First-principles data

With DFT (PBEsol), we obtain for Zn₅Ga (P6̄m2, hexagonal) a cell volume (6 atoms) of 88.28 Å³. With r2SCAN+SOC, we obtain for Na2AgAuTe2 (P-6m2) a unit cell volume (Z = 1) of 159.3 Å³ and a volume per atom of 26.55 Å³.